Q: What does r2SCAN give for AgBiCl2S in Cmcm?
A: The lattice vibrational free energy at 50 K is 23 meV per atom, the lattice vibrational free energy at 100 K is 16 meV per atom, the lattice vibrational free energy at 200 K is -12 meV per atom, the lattice vibrational free energy at 298 K is -50 meV per atom, the lattice vibrational free energy at 600 K is -212 meV per atom and the lattice vibrational free energy at 1000 K is -487 meV per atom.

Q: What does r2SCAN give for Re at infinite dilution in N5Ti4 in I4/m?
A: The enthalpy of solution of Re is -0.28 eV, the ΔH_sol(Re) at saturation is -0.14 eV and the ΔV per Re atom is -0.6 Å^3.

Task: estimate the r2SCAN + SOC result for electrons in TaP in I41md (remark: The undoped crystal's own electrons and holes change the coefficient by 10 μV/K or more up to 10²⁰ per cm³ at 300 K, up to 10²⁰ at 600 K and up to 10²¹ at 900 K, and the second set's often at heavier doping and lower temperature too. Those values hang on the overlap, and on giving electrons and holes the same relaxation time. r2SCAN can close a real gap. HSE06 gives these bands no gap).
Answer: peak relaxation-time-normalized power factor at 300 K 30 ×10¹⁰ W/(m K² s), peak relaxation-time-normalized power factor at 600 K 78 ×10¹⁰ W/(m K² s) and peak relaxation-time-normalized power factor at 900 K 100 ×10¹⁰ W/(m K² s)

Task: estimate the SG4 result for K2CdGeS4 in C2.
Answer: me* 0.35 mₑ

Q: What does r2SCAN give for PdPtScZr in F-43m?
A: The C12 is 130 GPa and the C44 is 39.1 GPa.

Task: estimate the r2SCAN result for IrNb14W in Cmmm.
Answer: ε2^inter(3 eV) 19 and ε2^inter(5 eV) 20

Q: What does r2SCAN+rVV10 give for diiron boride (101)/vanadium aluminum carbide (0001)?
A: The work of separation W_sep is 5.14 J/m2, the minimum interfacial distance is 2.23 Å and the Φ(Fe2B) − Φ(V2AlC) is -0.693 eV.

Q: What does r2SCAN+rVV10 give for Ca2K3PaSe6 in C2/m?
A: The electron occupation of the 3p subshell per potassium atom is 6.0, the band center ε_3p − E_VBM of occupied K states is -12.71 eV, the electron occupation of the 6d subshell per protactinium atom is 2.8, the electron occupation of the 5f subshell per protactinium atom is 1.7, the band center ε_5f − E_VBM of occupied Pa states is -0.54 eV and the electron occupation of the 4p subshell per selenium atom is 5.0.

Task: estimate the r2SCAN+rVV10 result for I41/amd Sn(110) on Pnma SnSe(100) (remark: this method failed a lab check: work of separation).
Answer: work of separation W_sep 0.46 J/m2

Q: What does PBEsol give for AlIn2PSb2 in I-4m2?
A: The elastic Debye temperature θD is 247.3 K.

Task: estimate the r2SCAN result for antimony on the arsenic site (SbAs) (5-fold site) in As2Ge2HfZr in P4mm (1-in-8 replacement).
Answer: density of states within about 0.4 eV of the Fermi energy 0.318 states/eV per atom

Q: What does r2SCAN give for defect chalcopyrite CdGa2S4 in I-4 (at 600 kelvin)?
A: The frequency at 50% cumulative lattice thermal conductivity for 100 nm grains is 47 1/cm and the frequency at 90% cumulative lattice thermal conductivity for 100 nm grains is 90 1/cm.

Task: estimate the r2SCAN result for a neutral native tin interstitial (Sn_i) in S8Sn2TaZr in P2/m (24-atom supercell, referenced to the pure elements) (remark: doubtful: it includes the strain energy of another functional's geometry).
Answer: formation energy E_f 1.65 eV

Q: What does r2SCAN+rVV10 give for BeCs2Te2 in Ibam?
A: The distance between the nearest beryllium and tellurium atoms is 2.53 Å and the distance between the nearest cesium and tellurium atoms is 3.72 Å.

Q: What does r2SCAN+rVV10 give for the magnesium silicon arsenide (001)/AlGaAs2(001) [zincblende (100)] interface, fit 3 (remark: not checked against measurements)?
A: The VBO (MgSiAs2 relative to AlGaAs2) is -0.07 eV and the CBO (MgSiAs2 relative to AlGaAs2) is 0.01 eV.

Task: estimate the r2SCAN+rVV10 result for C16H20O2S in P-1.
Answer: splitting of the top two valence bands 0.20 eV

Q: What does r2SCAN give for a RhRuSc2(211) slab in Fm-3m?
A: The E_surf is 2.19 J/m2.

Q: What does r2SCAN+rVV10 give for S3TeTl2 in Pnma?
A: The linear pressure coefficient of Eg is -94.4 meV/GPa, the computed dE_g/d ln V is 2.07 eV, the computed hydrostatic deformation potential of the lowest direct gap (dE/d ln V) is 1.53 eV and the bulk modulus is 22.0 GPa.

Q: What does r2SCAN give for ZrRu2Ge2 in I4/mmm?
A: The density ρ is 8.775 g cm⁻³, the ⟨dNN⟩ is 2.552 Å, the lattice parameter a is 4.161 Å, the c is 9.589 Å and the mean bond length at the Ge site for 5-fold coordination is 2.400 Å.

Q: What does r2SCAN give for Mg6Ag5In in Immm?
A: The real dielectric function ε1(633 nm) is -26 and the imaginary relative permittivity (2nk) at 633 nm is 24.

Q: What does r2SCAN give for BaIn2SnZn in I4mm?
A: The E_form is -0.48 eV/atom.

Task: estimate the TASK result for LiBSe2 in I-42d.
Answer: computed energy difference ΔEg between the smallest direct and fundamental band gaps in TASK 0.00 eV

Q: What does r2SCAN give for the (01-12) surface of delafossite CuGaO2 in R-3m?
A: The E_surf is 0.86 J/m2.

Q: What does r2SCAN give for B2GdN2Rh2Yb in P4mm?
A: The electron occupation of the 2p subshell per nitrogen atom is 4.0 and the mean energy of the filled nitrogen 2p states measured from the Fermi level is -4.29 eV.

Task: estimate the r2SCAN result for Ba4Zn3 in R-3m (remark: metallic, and in good metals electrons carry most of the heat).
Answer: Pugh's ratio B/G 1.67, longitudinal sound velocity 2.63 km/s, S-wave velocity VS 1.52 km/s, mean sound velocity vm 1.69 km/s, Debye temperature 148 K and glass limit of κ_lat 0.27 W/mK

Q: What does r2SCAN+rVV10 give for Pd3RhSe8 in R-3m?
A: The mean imaginary part of the interband dielectric function from 800 to 2500 nm is 21.

Task: estimate the r2SCAN result for Mg3NP in Pnma.
Answer: atomic volume 14.4 Å^3/atom

Q: What does r2SCAN, Reuss's bound at 300 K give for Be2O6SbSc in R-3?
A: The Reuss bulk modulus KR at 300 K (r2SCAN) is 184.7 GPa.

Q: What does r2SCAN+rVV10 give for a RuTeTi(111) slab in F-43m (remark: may be polar)?
A: The E_surf is 1.86 J/m2.

Task: estimate the r2SCAN+rVV10 result for Nb3Se4(10-10)/LaPd3(110).
Answer: work of separation W_sep 1.78 J/m2, minimum interfacial distance 2.57 Å and Φ(Nb3Se4) − Φ(LaPd3) 0.22 eV

Task: estimate the r2SCAN result for Mg2ZrCu in P4mm.
Answer: Zr magnetic moment 0.43 μ_B and Cu magnetic moment 0.05 μ_B

Task: estimate the r2SCAN+rVV10 with HSE06 band edges result for an interstitial hydrogen atom (H_i) in AsCdCsSe3 in P21/c (remark: further charges may be stable).
Answer: ZPL position for hole capture by a center of charge -1 1.46 eV, lattice reorganization energy λ (h⁺ capture, initial q = -1) 0.87 eV, PL peak position for radiative hole capture by the -1 charge state 0.59 eV and emission linewidth at 300 K for hole capture by the -1 charge state 0.51 eV